Crystal & Space group & Functional & Calculated band-gap energy [eV] \\
\hline
C11H16N2O3 & P-1 & HSE06 & 4.16 \\
Ga4NP2As & R3m & rMS-RPBEl & 0.00 \\
ordered ZnTe0.25Se0.75 & P-43m & HSEsol & 2.01 \\
Mg2PdAu6 & C2/m & HSE06 & 0.00 \\